According to LDA, Pb6Se5Te in C2/m (remark: doubtful: it includes the strain energy of another functional's geometry) has a formation energy of -0.53 eV per atom.
At the r2SCAN level, intermetallic Cu2Au3Ga2 in C2/m shows a formation energy of -0.08 eV per atom.
According to HSE06, the zirconium nickel silicide Zr2NiSi in P2_1/m has a formation energy of -0.74 eV per atom.
At the PBEsol level, intermetallic ScPt2Ga in P4/mmm shows a formation energy of -0.95 eV per atom.
At the r2SCAN+U level, Pb2CdZn3W2O12 in I4_1/acd shows a formation energy of -1.83 eV per atom.
At the r2SCAN level, intermetallic Ag3Au4 in I4/mmm shows a formation energy of -0.03 eV per atom.
At the r2SCAN level, SrLi2Pt in Cmcm shows a formation energy of -0.50 eV per atom.
At the r2SCAN level, Y3PtAg2In3 in P-62m shows a formation energy of -0.70 eV per atom.
According to r2SCAN+rVV10, TiTeS in P-3m1 has a formation energy of -1.18 eV per atom.
According to r2SCAN, intermetallic La4AgIn in P2_1/m has a formation energy of -0.32 eV per atom.
At the r2SCAN level, La3CuGeS7 in P6_3 shows a formation energy of -1.81 eV per atom.
At the r2SCAN level, intermetallic Ba14Ir3Au6 in P3m1 shows a formation energy of -0.48 eV per atom.
At the r2SCAN+rVV10 level, Tl2SiSeS2 in P-1 shows a formation energy of -0.65 eV per atom.
At the r2SCAN level, the calcium lutetium nitride Ca2Lu3N4 in R-3m shows a formation energy of -1.64 eV per atom.
At the r2SCAN+rVV10 level, Tl3Pb2US6 in C2/m shows a formation energy of -0.91 eV per atom.
At the r2SCAN+rVV10 level, TlHoSiS4 in P2_1/m shows a formation energy of -1.36 eV per atom.
At the r2SCAN+rVV10 level, the thallium yttrium plutonium telluride Tl4Y3PuTe8 in R-3m shows a formation energy of -1.20 eV per atom.
At the LDA level, RbK3In4Pb2Sn2 in I4mm (remark: doubtful: it includes the strain energy of another functional's geometry) shows a formation energy of -0.24 eV per atom.
According to r2SCAN, Y2Au4AlSi3 in P-4m2 has a formation energy of -0.66 eV per atom.
According to r2SCAN, MoAlC in P4/nmm has a formation energy of 0.11 eV per atom.
According to r2SCAN, intermetallic Mg3Ag4Al2 in C2/m has a formation energy of -0.14 eV per atom.
At the PET-OMat-S (machine-learned potential) level, intermetallic Ce2Pt4ZnAl3 in P-4m2 shows a formation energy of -0.99 eV per atom.
According to r2SCAN, Fe4Rh in I4/mmm has a formation energy of -0.14 eV per atom.
According to r2SCAN+rVV10, Y2SbTe in R-3m has a formation energy of -1.53 eV per atom.